Simulation summary

| Compound | Space group | Case | Method | Remark | Surface energy [J/m²] |
|---|---|---|---|---|---|
| stannite Cu2ZnSiTe4(001) surface | - | - | r²SCAN | - | 0.38 |
| Ca3Ir3Zn(001) surface | Cmcm | terminated by a half-occupied layer of Zn over Ir | r²SCAN | - | 1.39 |
| Sm2MoMn3Ge4 | Pm | (11-2) surface | r²SCAN | - | 0.99 |
| UMoC2(010) surface | Pnma | 7.9 Å slab | MACE-MPA-0 (machine-learned potential) | - | 2.55 |
| Ag2MgHf3Se8 | R-3m | (0001) surface | r²SCAN | may be polar | 0.53 |
| CaSn2S2(10-11) surface | P-3m1 | - | r²SCAN+rVV10 | perhaps lowered by a distortion | 0.51 |
| AlS(0001) surface | R3m | - | r²SCAN+D4 | - | 0.11 |
| Pt2B | P63/mmc | (10-11) surface, ending in B over Pt | r²SCAN | - | 1.26 |
| Al35P36H3(10-10) surface | P3m1 | - | r²SCAN | - | 0.84 |
| VW3(112) surface | Immm | - | r²SCAN | - | 3.44 |
| TaNb4Ge3(112) surface | I4/mcm | - | r²SCAN | - | 2.10 |
| Cu5SiAsS7(100) surface | P2_1 | - | r²SCAN | - | 0.27 |
| beta-WB(130) surface | Cmcm | - | r²SCAN+rVV10 | - | 2.94 |
| Pd6Au5Bi | Immm | (100) surface | RPBE | - | 0.82 |
| chalcopyrite ZnGeSb2 | I-42d | (112) surface | r²SCAN | may be polar | 0.60 |
| vacancy-ordered double perovskite Cs2TeBr6 | Fm-3m | (111) surface, 12.6 Å film | SevenNet-0 (machine-learned potential) | - | 0.03 |
| Mg2ZnP2(10-11) surface | P3m1 | - | r²SCAN | - | 0.60 |
| Cu8O11(110) surface | Fdd2 | - | r²SCAN | - | 1.49 |
| ZrVO4(010) surface | P2/c | terminated by 2 O over Zr | r²SCAN+U | - | 0.92 |
| Bi3ScSe6(100) surface | P2_1/m | terminated by BiSe over Se | r²SCAN+rVV10 | - | 0.41 |
| AuPb2Sn(110) surface | I-42m | - | r²SCAN+rVV10 | - | 0.54 |
| trigonal Mg3As2(20-21) surface | - | - | r²SCAN | - | 0.70 |
| CrAu4(110) surface | I4/m | - | r²SCAN+rVV10 | - | 1.59 |
| LaNiIn4 | Cmcm | (112) surface, no spin | r²SCAN+rVV10 | - | 1.03 |
| MnP-type FeAs(001) surface | Pnma | terminated by As over Fe | r²SCAN | - | 1.26 |
| HfTi3P2(100) surface | I4mm | 3.6 Å slab | SevenNet-0 (machine-learned potential) | - | 1.78 |
| SrAgCuSiSe4 | I-4 | (001) surface | r²SCAN+rVV10 | - | 0.45 |
| CaMg3Cu20CdZn15(0001) surface | R3m | - | r²SCAN | - | 1.13 |
| YMg2SbO6(010) surface | C2/m | - | r²SCAN | - | 0.89 |
| LiCoN(100) surface | Pmma | - | r²SCAN | - | 0.61 |
| SbC2N2F5(201) surface | Cmcm | - | r²SCAN+rVV10 | - | 0.14 |
| Hg5Pb(102) surface | Pmmn | - | GGA-PBEsol | - | 0.32 |